Calculated properties

r²SCAN+DMFT at 600 K with a fixed double counting gives Ti2Ta2NbC5 in C2/m (double counting: fixed, bands: r2scan, kelvin: 600) a magnetic ions' share of the states at the poorer edge of the gap by DMFT, taken as 0 if there is no gap or a wide band sets it of 0.00 % and an electronic heat capacity coefficient by DMFT of 6.8 mJ/(mol K²).

PBEsol+DMFT gives Nb₆TlIn in Pm3̄ (1/1 superlattice) an electronic heat capacity coefficient γ of 37.872 mJ/(mol K²).

r²SCAN gives YSc₂AgO in P4/mmm an energy above hull of 74 meV/atom, a cohesive energy of 4.96 eV/atom, a states at Fermi level of 0.87 per eV per atom, an unenhanced Sommerfeld coefficient of 10.20 mJ/(mol K²) and a density of 5.47 g/cm³.

PBEsol+DMFT gives NiBiTe in Pmn2₁ an electronic heat capacity coefficient γ of 5.874 mJ/(mol K²).

r²SCAN+rVV10 predicts that Sr3Ag4Sb4 in Immm has an energy above hull of 7 meV/atom, a cohesive energy of 3.40 eV/atom, a states at Fermi level of 0.15 per eV per atom, an unenhanced Sommerfeld coefficient of 3.8 mJ/(mol K²), a density of 6.88 g/cm³ and a formation energy with spin-orbit coupling of -0.706 eV/atom.

r²SCAN, harmonic, at constant volume predicts that Fe₃Co₄Si in I4/mmm has a harmonic heat capacity at 298 K by r2SCAN of 177.6 J/(mol K).

r²SCAN predicts that ordered W₀.₈₇₅Mo₀.₁₂₅ in Im3̄m has an isochoric heat capacity (50 K) of 5.6 J/(mol K), an isochoric heat capacity (100 K) of 15.7 J/(mol K), an isochoric heat capacity (200 K) of 22.0 J/(mol K), an isochoric heat capacity (298 K) of 23.6 J/(mol K), an isochoric heat capacity (600 K) of 24.6 J/(mol K) and an isochoric heat capacity (1000 K) of 24.8 J/(mol K).

r²SCAN+rVV10 predicts that La₃PdN in P2/m has an energy above hull of 94 meV/atom, a cohesive energy of 5.28 eV/atom, a states at Fermi level of 0.51 per eV per atom, an unenhanced Sommerfeld coefficient of 6.05 mJ/(mol K²) and a density of 7.20 g/cm³.

r²SCAN gives Ba₃PtIn₃ in C2/m an energy above hull of 56 meV/atom, a cohesive energy of 3.36 eV/atom, a states at Fermi level of 0.75 per eV per atom, an unenhanced Sommerfeld coefficient of 12.39 mJ/(mol K²), a density of 6.44 g/cm³ and a formation energy with spin-orbit coupling of -0.640 eV/atom.

r²SCAN, quasi-harmonic to first order, at constant pressure, with the electrons' part, if any gives Mg7Be5Si6O24 in P1 a heat capacity at constant pressure at 300 K by r2SCAN of 651 J/(mol K).

harmonic phonons (r²SCAN+U, with PBEsol+U's Born charges) predicts that Cu₂InO₄ in I4₁/a has a ratio of the lowest phonon gap's upper edge to its lower (1 if there is no gap) by r2SCAN+U of 1, a zero-point energy by r2SCAN+U of 65.9 meV per atom, a vibrational entropy at 298 K by r2SCAN+U of 133.0 J/(mol K) and a harmonic heat capacity at 298 K by r2SCAN+U of 133.7 J/(mol K).

PBEsol+DMFT gives NiNb2S4Se2 in C2/m an electronic heat capacity coefficient γ of 4.509 mJ/(mol K²).

r²SCAN gives KLi4Zn3F12 in Im-3 an energy above hull of 55 meV/atom, a cohesive energy of 3.81 eV/atom, a states at Fermi level of 0.75 per eV per atom, an unenhanced Sommerfeld coefficient of 35.4 mJ/(mol K²) and a density of 3.92 g/cm³.

r²SCAN predicts that Ti₄VBi₂ in I4/mcm has an energy above hull of 0.0 meV/atom, a cohesive energy of 4.21 eV/atom, a states at Fermi level of 0.85 per eV per atom, an unenhanced Sommerfeld coefficient of 14.07 mJ/(mol K²), a density of 7.64 g/cm³ and a formation energy with spin-orbit coupling of -0.195 eV/atom.

r²SCAN predicts that amorphous Fe67B27Ta6 (remark: a learned potential made the glass) has a vibrational entropy at 300 K of 2.87 k_B per atom and a zero-point energy of 52.8 meV/atom.

r²SCAN predicts that IrPt₂Cu in R3̄m has an energy above hull of 106 meV/atom, a cohesive energy of 5.61 eV/atom, a states at Fermi level of 0.99 per eV per atom, an unenhanced Sommerfeld coefficient of 9.36 mJ/(mol K²), a density of 18.9 g/cm³ and a formation energy with spin-orbit coupling of -0.014 eV/atom.